Within r2SCAN meta-GGA, In₂AlAsSb₂ (space group Imm2) is found to have a unit-cell volume of 369.2 Å³ and a number of atoms in the cell of 12.